Computed values

compound; symmetry; theory; energy of formation [eV per atom]
Ge5 Mo1 Si1 Ti2; #5; PET-OMAD-S (machine-learned potential); -0.45
Cl8 K4 Tl3; #12; r2SCAN+rVV10; -1.68
Ge1 La1 O1 Zn1; #129; r2SCAN meta-GGA; -1.75
LaPdAg2; R3m; SevenNet-l3i5 (machine-learned potential); -0.43